DFT results

Q: What does r2SCAN meta-GGA give for NaMgCoH4 (I4mm)?
A: The magnetic moment per formula unit is 0.00 μB.

Q: What does r2SCAN meta-GGA give for CaPt3O6 (C2/m)?
A: The magnetic moment per formula unit is 0.00 μB.

Q: What does r2SCANh give for Al2AsP (P-4m2)?
A: The magnetic moment per formula unit is 0.00 μB.

Task: estimate the LAK result for Co2Pd2Mn (R3m) (remark: another spin order may be lower).
Answer: magnetic moment per formula unit 8.4 μB